crystal, space group, system, method, remark, highest zone-center phonon frequency [cm-1]
Zn2SrSiAs, I4mm, -, DFT-PBEsol, without LO-TO splitting, 283
ordered In0.5Ga0.5F3, P-31c, -, DFT-r2SCAN, without LO-TO splitting, 622
In2ScLaO6, R-3, -1.6% axial strain in the [11-20] direction, DFT-r2SCAN, without LO-TO splitting, 597
Sn2ZrS4Se2, P3m1, pressurized to 1 GPa, PET-OMat-S+D3(BJ) (machine-learned potential), without LO-TO splitting, 350